Calculated properties

- SrPt3Al2 (P6/mmm): r2SCAN meta-GGA C11 231 GPa, C12 75.9 GPa, C13 92.4 GPa, C33 281 GPa, C44 68.6 GPa